Within HSEsol, CaCoNiGe2 (I-4m2) (-1% biaxial strain parallel to (001)) is found to have an electronic DOS in a window of about ±0.2 eV centered on the Fermi energy of 0.358 states/eV per atom, a spin polarisation of the electronic states near the Fermi level of 12.79 % and a largest on-site spin moment of 1.526 Bohr magnetons.